Computed values

1. zinc-blende GaP (F-43m): a learned potential, quasi-harmonic to first order, at constant pressure, without any electrons' part, on a structure that the potential relaxed and DFT didn't heat capacity at constant pressure at 300 K by a learned potential 43.4 J/(mol K); vs measured: heat capacity = 44.11 J/(mol K) (298.15 K)
2. Sn2Zn3Ru2 (Pnma): r2SCAN energy above hull 0.0 meV/atom, cohesive energy 3.55 eV/atom, states at Fermi level 0.26 per eV per atom, unenhanced Sommerfeld coefficient 4.34 mJ/(mol K²), density 9.03 g/cm³, formation energy with spin-orbit coupling -0.184 eV/atom